{"compound": "Ni2Sn2Y", "space_group": "P4/nmm", "method": "DFT-r2SCAN", "number of 4d electrons per yttrium atom in filled states": 2.1, "occupied Y 4d band center relative to the Fermi level [eV]": -2.37, "number of 3d electrons per nickel atom in filled states": 9.0, "occupied Ni 3d band center relative to the Fermi level [eV]": -1.86, "number of 5s electrons per tin atom in filled states": 1.4, "occupied Sn 5s band center relative to the Fermi level [eV]": -8.02}
{"compound": "AlCrMnW", "space_group": "F-43m", "method": "AM05+SOC", "magnetic moment per atom [Bohr magnetons per atom]": 0.5}
{"compound": "AgCuHgSiSe4", "space_group": "I-4", "system": "Li on Hg's site, in the growth that favours it most", "method": "r2SCAN with HSE06 band edges", "defect formation energy ΔH_D,q (q = 0, E_F = E_V) [eV]": 0.68, "defect formation energy ΔH_D,q (q = -1, E_F = E_V) [eV]": 0.71}
{"compound": "AgBiO3", "space_group": "R-3", "method": "DFT-r2SCAN", "Ag-4d N(E_F) per eV per Ag atom": 0.43, "Bi-6s N(E_F) per eV per Bi atom": 0.002, "Bi-6p N(E_F) per eV per Bi atom": 0.003, "O-2p N(E_F) per eV per O atom": 0.10}